Calculations on olivine LiScGeO<sub>4</sub> with HSE06 hybrid DFT yield a cell volume V (Z = 4) of 317.2 Å³.
With r2SCAN meta-GGA, we obtain for yttrium monotelluride (P6<sub>3</sub>/mmc) a unit-cell volume (4 atoms) of 118.9 Å³ and a volume per atom of 29.72 Å³.
Calculations on Nb1 W1 (Pm-3m) with PET-OMat-S (machine-learned potential) yield a unit cell volume (2 atoms) of 34.24 Å³.
Calculations on tetragonal PbTiO3 (P4mm) with DFT (PBE) (remark: doubtful: it relaxed to a cell whose proportions differ from the given one's by over 8%) yield a cell volume V (Z = 1) of 70.28 Å³ and a volume per atom of 14.06 Å³.
Calculations on Hg1 Se26 Sn13 (P-1) with r2SCAN+rVV10 yield a unit cell volume of 1070 Å³, a number of atoms in the cell of 40 and a volume per atom of 26.76 Å³.
Calculations on Fe3 Ir2 (P4/m) with r2SCAN meta-GGA yield a unit cell volume (Z = 2) of 132.5 Å³.
Calculations on Mg2ZrAg (I4/mmm) with PET-OMat-S (machine-learned potential) yield a unit cell volume of 329.2 Å³ and a number of formula units Z of 4.
With r2SCAN meta-GGA, we obtain for Bi1 Sc2 Te1 (P6<sub>3</sub>/mmc) a unit-cell volume (Z = 2) of 211.4 Å³ and a volume per atom of 26.42 Å³.
Calculations on Re3 Ti1 W6 (P4/mmm) with r2SCAN meta-GGA yield a unit cell volume (10 atoms) of 155.1 Å³ and a volume per atom of 15.51 Å³.
With DFT (PBEsol), we obtain for Co4 Ni1 Ru1 (Amm2) a unit cell volume (Z = 2) of 130.7 Å³.
Calculations on Ni5 Ru1 (Cmmm) with DFT (PBEsol) yield a volume of the unit cell (Z = 2) of 130.4 Å³ and a volume per atom of 10.87 Å³.
With DFT-LDA, we obtain for NiAs-type IrSb a cell volume V of 75.21 Å³, a number of atoms in the cell of 4 and a volume per atom of 18.80 Å³.
Calculations on In1 Pd6 Te1 (P4/mmm) with r2SCAN meta-GGA yield a volume of the conventional unit cell of 130.4 Å³ and a number of atoms in the cell of 8.
Calculations on I1 In1 S4 Sb2 (C2/m) with HSE06+D3 yield a unit cell volume of 375.5 Å³ and a number of atoms in the cell of 16.
Calculations on Au1 Pt2 Sr4 (R-3m) with r2SCAN meta-GGA yield a unit cell volume (hexagonal axes, Z = 3) of 610.1 Å³ and a volume per atom of 29.05 Å³.
With DFT (PBEsol), we obtain for Y2PdGa (Fm-3m) a unit cell volume (16 atoms) of 344.7 Å³.